Simulation summary

r2SCAN meta-GGA predicts that Y2IrO5 (P21/c) has a calculated density of 7.44 g/cm^3, an energy above the convex hull of competing phases of 78 meV per atom and an atomization energy per atom of 6.41 eV atom⁻¹.
HSE06 hybrid DFT predicts that Cu8Ti15IrO40 (P1) has a calculated density of 5.04 g/cm^3 and an energy above the convex hull of competing phases of 69 meV per atom.
r2SCAN meta-GGA predicts that YHf5Zr10O29F (#1) has a calculated density of 6.99 g/cm^3, an energy above the convex hull of competing phases of 80 meV per atom and an atomization energy per atom of 7.47 eV atom⁻¹.
r2SCAN+U predicts that Cu2ZnMn(AsO4)2 (#12) has a calculated density of 5.47 g/cm^3.
r2SCAN meta-GGA gives HfCu2 (#139) a calculated density of 11.40 g/cm^3, an energy above the convex hull of competing phases of 60 meV per atom, an atomization energy per atom of 4.84 eV atom⁻¹ and a D(EF) of 0.47 per eV per atom.
r2SCAN meta-GGA gives Pd4Ag3Sb (#139) (remark: elastically unstable) a calculated density of 11 g/cm^3.
r2SCAN+rVV10 predicts that NiIrCl6 (P-31c) has a calculated density of 4.50 g/cm^3, an energy above the convex hull of competing phases of -27 meV per atom, an atomization energy per atom of 3.41 eV atom⁻¹ and a D(EF) of 0.64 per eV per atom.
r2SCAN meta-GGA gives PbZrO4 (#88) a calculated density of 8.24 g/cm^3, an energy above the convex hull of competing phases of 47 meV per atom and an atomization energy per atom of 5.62 eV atom⁻¹.